Simulation summary

## triclinic CoCuFeN$_4$NiSr$_2$ (P1)
r2SCAN results
volume of the unit cell: 277.0 Å³
number of atoms in the cell: 20

## monoclinic Mo$_4$S$_3$Se$_3$Te$_2$ (Pm)
LDA results
volume of the unit cell: 236.9 Å³
number of formula units Z: 1
volume per atom: 19.74 Å³

## magnesium metagermanate ilmenite
MACE-MPA-0 (machine-learned potential) results
volume of the unit cell (hexagonal axes): 302.5 Å³
number of formula units Z: 6

## Hg5Se4Te (R3m)
Stillinger-Weber (force field) results
volume of the unit cell (hexagonal axes): 875.8 Å³
number of atoms in the cell: 30
volume per atom: 29.19 Å³

## monoclinic MoNW (P2/m)
PET-OMAD-S (machine-learned potential) results
volume of the unit cell: 70.47 Å³
number of atoms in the cell: 6
volume per atom: 11.74 Å³

## rhombohedral La$_2$NiSn (R3m)
LDA results
volume of the unit cell (hexagonal axes): 278.1 Å³
number of formula units Z: 3

## hexagonal GaInO$_7$Zn$_4$ (P6$_3$/mmc)
r2SCAN results
volume of the unit cell (Z = 2): 305.8 Å³

## cubic Ga$_4$Mn (Im$\bar{3}$m)
PBEsol results
volume of the unit cell: 169.7 Å³
number of formula units Z: 2

## tetragonal Pb$_4$S$_3$SnTe$_2$ (I4mm)
PET-OMAD-S (machine-learned potential) results
volume of the unit cell: 566.7 Å³
number of formula units Z: 2

## orthorhombic Au$_2$RaSnTe$_4$ (I222)
r2SCAN+rVV10 results
volume of the unit cell: 566.2 Å³
number of atoms in the cell: 16

## 1T-PtSe2 (P-3m1)
LDA results
volume of the unit cell (3 atoms): 57.58 Å³
volume per atom: 19.19 Å³

## orthorhombic cesium lead tribromide
LAK results
volume of the unit cell (Z = 4): 773.5 Å³
volume per atom: 38.67 Å³

## geikielite (magnesium metatitanate)
MACE-MPA-0 (machine-learned potential) results
volume of the unit cell (hexagonal axes, Z = 6): 319.1 Å³

## orthorhombic NiO$_4$PtTl (Imma)
r2SCAN+U results
volume of the unit cell (Z = 4): 362.3 Å³

## PdPtAu (P4/nmm)
r2SCAN results
volume of the unit cell (Z = 4): 190.4 Å³

## orthorhombic Ca$_2$HfIr$_4$Ti$_3$ (C222)
r2SCAN results
volume of the unit cell: 401.0 Å³
number of formula units Z: 2

## NbWC2 (P4/mmm)
PET-OMat-S (machine-learned potential) results
volume of the unit cell: 43.73 Å³
number of formula units Z: 1

## monoclinic AgGeLaTe$_3$ (P2$_1$/m)
r2SCAN+rVV10 results
volume of the unit cell (Z = 2): 351.6 Å³
volume per atom: 29.30 Å³

## orthorhombic HfN$_4$Nb$_3$ (Imm2)
r2SCAN results
volume of the unit cell: 173.7 Å³
number of formula units Z: 2

## monoclinic Ag$_2$Br$_8$NaRu (P2/m)
r2SCAN+rVV10 results
volume of the unit cell: 321.7 Å³
number of formula units Z: 1
volume per atom: 26.81 Å³

## orthorhombic PtSiY$_2$ (Amm2)
r2SCAN results
volume of the unit cell (8 atoms): 178.6 Å³
volume per atom: 22.33 Å³

## orthorhombic Ca$_2$CoMnO$_5$ (Ima2)
r2SCAN+U results
volume of the unit cell: 436.7 Å³
number of formula units Z: 4
volume per atom: 12.13 Å³

## monoclinic Cs$_2$I$_4$InRb (P2/m)
r2SCAN results
volume of the unit cell (Z = 1): 419.9 Å³
volume per atom: 52.49 Å³

## WC-type NbN (P-6m2)
r2SCAN results
volume of the unit cell: 21.72 Å³
number of atoms in the cell: 2
volume per atom: 10.86 Å³

## trigonal AlF$_6$MnNa (P$\bar{3}$1c)
r2SCAN+U results
volume of the unit cell (18 atoms): 208.6 Å³

## ScRh2PtB (P4/mmm)
r2SCAN+SOC results
volume of the unit cell (Z = 1): 70.17 Å³

## FeIn2CrO6 (R3)
HSE06 results
volume of the unit cell (hexagonal axes, 30 atoms): 336.9 Å³

## trigonal Ba$_2$CaO$_9$Ti$_3$ (P$\bar{3}$m1)
SevenNet-0 (machine-learned potential) results
volume of the unit cell: 190.2 Å³
number of atoms in the cell: 15

## rhombohedral lithium nitrate (R$\bar{3}$c)
vdW-DF-cx results
volume of the unit cell (hexagonal axes, Z = 6): 289.8 Å³

## orthorhombic CCdTS (Fmm2)
HSE06 results
volume of the unit cell (Z = 4): 688.6 Å³

## trigonal Hf$_2$NSc (P3m1)
r2SCAN results
volume of the unit cell (Z = 20): 1350 Å³
volume per atom: 16.88 Å³

## 2H delafossite cuprous aluminate
SevenNet-0 (machine-learned potential) results
volume of the unit cell (Z = 2): 81.82 Å³